Simulation summary

When AuF6Rb in No. 148 is calculated with r²SCAN+rVV10, the formation energy per atom is -1.74 eV atom⁻¹.
We ran r²SCAN+D4 on AuCl2Li in No. 194 and found that its formation energy per atom is -1.20 eV atom⁻¹.
When N4Ti3 in No. 221 is calculated with r2SCAN meta-GGA, the formation energy per atom is -1.42 eV atom⁻¹.
We ran r2SCAN meta-GGA on C2MoTaV in No. 160 and found that its formation energy per atom is -0.47 eV atom⁻¹.
We ran HSEsol on GaNaS4Si in No. 82 and found that its formation energy per atom is -0.95 eV atom⁻¹.
We ran r²SCAN+rVV10 on C2Ca in No. 71 and found that its formation energy per atom is 0.08 eV atom⁻¹. When C2Ca (C11, I4/mmm) is measured, the formation enthalpy is -59.8 kJ/mol, or -0.207 eV/atom (298 K).
We ran r2SCAN meta-GGA on Mg2GeO4 in Fd-3m and found that its formation energy per atom is -2.57 eV atom⁻¹.
We ran r²SCAN+rVV10 on AgCa2Cl2P in No. 194 and found that its formation energy per atom is -1.78 eV atom⁻¹.
We ran r2SCAN meta-GGA on Cd3K2Tl in No. 166 and found that its formation energy per atom is -0.10 eV atom⁻¹.
We ran DFT (PBE) on Rh2Sb2Sr in No. 129 (non-spin-polarized) and found that its formation energy per atom is -0.69 eV atom⁻¹.
When Rb2LiAgPo2 in P-4m2 is calculated with r²SCAN+rVV10, the formation energy per atom is -0.84 eV atom⁻¹.
We ran r2SCAN meta-GGA on CaSiF6 in R-3m and found that its formation energy per atom is -3.73 eV atom⁻¹. When CaSiF6 (tetragonal) is measured, the formation enthalpy is -2824 kJ/mol, or -3.659 eV/atom (298.15 K).
We ran r²SCAN+rVV10 on Al2KNaSe4 in No. 97 and found that its formation energy per atom is -1.25 eV atom⁻¹.
We ran r2SCAN meta-GGA on PtSc2Sn in No. 11 and found that its formation energy per atom is -1.04 eV atom⁻¹.
We ran r²SCAN+rVV10 on CaP4Si2Sr in No. 82 and found that its formation energy per atom is -0.81 eV atom⁻¹.
We ran PET-OMat-S (machine-learned potential) on Pt2Si4TiZr in No. 6 and found that its formation energy per atom is -0.55 eV atom⁻¹.